First-principles data

crystal	symmetry	theory	remark	result
WYSbO₆	P2/c, #13	r²SCAN	-	total magnetic moment 0.00 μB per formula unit
Fe₃Mn	Pm3̄n, #223	LAK	-	net moment per formula unit 11.44 μB
Mn₂FeCSi	P4/mmm, #123	GGA-PBEsol	another spin order may be lower	magnetic moment 2.06 μB per formula unit
Ce₂La₂C₂Br₅	C2/m, #12	r2SCAN+rVV10	-	magnetic moment 0.00 μB per formula unit